Formula  Space group  Method  Remark  Mean Grüneisen parameter at 300 K
SbNO  I212121  PBEsol  doubtful: differences from other cells or methods may come from unequal k-meshes, smearings or other settings  0.043